{"compound": "3R-niobium(IV) selenide", "method": "vdW-DF3-opt1", "volume of the unit cell (hexagonal axes, 9 atoms) [Å³]": 193.5}
{"compound": "LaAgMg4In", "space_group": "P4/mmm", "method": "hybrid DFT (HSE06)", "unit cell volume [Å³]": 175.4, "number of formula units Z": 1, "volume per atom [Å³]": 25.05}
{"compound": "CsCe2Se6", "space_group": "Immm", "method": "r2SCAN+rVV10", "cell volume V [Å³]": 552.6, "number of atoms in the cell": 18, "volume per atom [Å³]": 30.70}
{"compound": "orthorhombic YAuOTe", "space_group": "Cmme, no. 67", "method": "DFT (r2SCAN)", "unit cell volume [Å³]": 335.4, "number of atoms in the cell": 16}
{"compound": "hexagonal SnGe", "space_group": "P6₃mc, no. 186", "method": "DFT (r2SCAN)", "cell volume [Å³]": 115.0, "number of formula units Z": 2}
{"compound": "rhombohedral PbMg₄SeTe₄", "space_group": "R3m, no. 160", "method": "MACE-MPA-0 (machine-learned potential)", "unit cell volume (hexagonal axes) [Å³]": 1058, "number of atoms in the cell": 30}
{"compound": "monoclinic HfMnAu₆", "space_group": "C2/m, no. 12", "method": "PET-OMat-S (machine-learned potential)", "volume of the conventional unit cell (Z = 2) [Å³]": 284.7}
{"compound": "ZnAlPSe", "space_group": "R3m", "method": "r2SCAN+rVV10", "unit-cell volume (hexagonal axes, 24 atoms) [Å³]": 512.4}
{"compound": "hexagonal Cs₄Cu₆O₅", "space_group": "P6₃/m, no. 176", "method": "r2SCAN+U", "conventional cell volume (30 atoms) [Å³]": 665.1, "volume per atom [Å³]": 22.17}
{"compound": "monoclinic GaZr₅S₈", "space_group": "C2/m, no. 12", "method": "DFT (r2SCAN)", "unit cell volume (Z = 2) [Å³]": 615.2}
{"compound": "Ca2PbSnO6", "space_group": "P4/mmm", "method": "DFT (PBEsol)", "unit-cell volume [Å³]": 138.8, "number of formula units Z": 1}
{"compound": "TlMnInBr4", "space_group": "P21/m", "method": "r2SCAN+U+rVV10", "unit cell volume (14 atoms) [Å³]": 458.2, "volume per atom [Å³]": 32.73}